Computed values

crystal & symmetry & theory & result \\
\hline
lithium scandium tetrafluoride & R-3m & PET-MAD-S 1.6 (machine-learned potential) & conventional cell volume (hexagonal axes, Z = 3) 197.9 Å³ \\
GdTa3O9 & P321 & DFT-PBE & unit cell volume (Z = 1) 179.9 Å³ \\
LiPd6Cd & P4/mmm & PET-OMat-S (machine-learned potential) & unit-cell volume 124.4 Å³; number of formula units Z 1; volume per atom 15.55 Å³ \\
InGaSTe & P3m1 & r2SCAN+D3(BJ) & unit cell volume 113.1 Å³; number of formula units Z 1; volume per atom 28.28 Å³ \\